- Ba2GaTaO6 (space group Fm-3m): r2SCAN meta-GGA ΔE_hull 0.0 meV/atom, cohesive energy per atom 6.20 eV/atom, density ρ 7.88 g/cm^3, SOC-corrected formation energy -3.012 eV/atom
- half-Heusler TiPtSn (100), terminated by TiSn over Pt: r2SCAN meta-GGA work function Φ 3.96 eV
- Sc4ZnC2Sb (space group P-6m2, #187), antimony-121 Mössbauer spectra: r2SCAN meta-GGA antimony isomer shift referenced to InSb -0.68 mm/s, Sb Mössbauer quadrupole coupling constant e²qQ 15.12 mm/s, EFG Vzz (Sb) -34.5 ×10²¹ V/m², EFG asymmetry parameter η at the Sb site 0.00
- BaAl2ZrO6 (space group P4/mmm, #123), at p = 20 GPa: r2SCAN meta-GGA cell parameter a 3.648 angstrom, c lattice constant 7.254 angstrom, density ρ 6.512 g/cm^3, ⟨dNN⟩ 1.950 angstrom, shortest Zr–neighbor distance in the first coordination shell 2.399 angstrom, distance from Zr to its farthest first-shell neighbor 2.579 angstrom
- Bi2Ru2O7 (111)/Ge (111) interface: r2SCAN+rVV10 (remark: this method failed a lab check: work of separation) work of separation 2.00 J m-2
- Na2Mg2FeH8 (space group Pbam, #55): r2SCAN meta-GGA RMS atomic displacement (Fe, a axis, 298 K) 0.086 angstrom, b-axis RMS displacement of Fe at 298 K 0.082 angstrom, root-mean-square displacement of iron along the c axis at 298 K 0.066 angstrom, RMS atomic displacement (H, a axis, 298 K) 0.167 angstrom, b-axis RMS displacement of H at 298 K 0.163 angstrom, root-mean-square displacement of hydrogen along the c axis at 298 K 0.159 angstrom
- ScAu (space group P4/nmm, #129): rev-vdW-DF2 D(E) averaged from about 0.4 eV below to about 0.4 eV above EF 0.959 states/eV per atom
- Rb3KTl4Cl8 (space group R-3m, #166): r2SCAN+rVV10 K–Cl nearest-neighbor distance 3.17 angstrom, Tl–Cl nearest-neighbor distance 3.19 angstrom, Rb–Cl nearest-neighbor distance 3.23 angstrom